First-principles data

Compound; Symmetry; System; Theory; Remark; Result
tetragonal Mn-Pt-Ga compound Mn2Pt9Ga; P4/mmm, #123; -; r²SCAN; -; "plasma energy 4.57 eV; rms band velocity at the Fermi level 3.98 ×10⁵ m/s; electrical resistivity times electron MFP 10.3 ×10⁻¹⁶ Ω m²; ħω_p,min 4.17 eV; highest plasma frequency ωp in any direction 4.75 eV; figure of merit ρλ along the optimal transport axis 9.65 ×10⁻¹⁶ Ω m²"
kyanite-type Al2GeO5; P-1, #2; Mg_Al defect, 2i site at (0.45, 0.71, 0.7); DD-RSH-CAM; further charges may be stable; "(0/-1) defect level above the top of the valence band 2.08 eV; (0/-1) defect level below the bottom of the conduction band 6.04 eV"